Calculated properties

Within DFT-LDA, c-Na3PSe4 is found to have a cell volume V (Z = 2) of 361.1 Å³.